crystal	symmetry	system	method	result
PdNdAs	P6_3/mmc	holes in the valence band	HSE06	Seebeck coefficient at 900 K and a carrier concentration of 1e+18 cm⁻³ -12 μV K⁻¹; Seebeck coefficient at 900 K and a carrier concentration of 1e+19 cm⁻³ -12 μV K⁻¹; Seebeck coefficient at 900 K and a carrier concentration of 1e+20 cm⁻³ -8 μV K⁻¹; Seebeck coefficient at 900 K and a carrier concentration of 1e+21 cm⁻³ 27 μV K⁻¹
Pd3Sn2P	Cmc21	-	r2SCAN	unscreened intraband plasma energy 3.75 eV; lowest unscreened intraband plasma energy over electric-field directions 3.64 eV; lowest plasmon energy 16.39 eV; localized surface plasmon resonance quality factor −ε_1/ε_2 at 633 nm 0.18; solar absorptance of an opaque sample 39 %; luminous transmittance of a 10 nm thick film 21 %
K2TlBO3	Pmmn	-	r2SCAN shifted to the HSE06 gap	static refractive index n(0) 1.85; high-frequency dielectric constant 3.41; real part of the complex refractive index at 589 nm 1.90; birefringence in the long-wavelength limit 0.143; birefringence Δn at 589 nm 0.166; Abbe number 19
Ti4Fe3Co2	P-3m1	-	r2SCAN	μ_0M 0.52 T; spin polarisation at the Fermi level 49 %